Simulation summary

delta-H2Y was studied in B3LYP, where its unit cell volume equals 143.0 Å³, its number of atoms in the cell equals 12 and its volume per atom equals 11.92 Å³.

cubic InRh2Sb (Fm-3m, cubic) was studied in r²SCAN, where its unit cell volume (16 atoms) equals 271.5 Å³.

cubic CaFH (F-43m, cubic) was studied in r²SCAN, where its unit cell volume (Z = 4) equals 159.6 Å³ and its volume per atom equals 13.30 Å³.

tetragonal GaIrScTi (P4mm, tetragonal) was studied in PBEsol, where its unit cell volume (Z = 1) equals 64.68 Å³.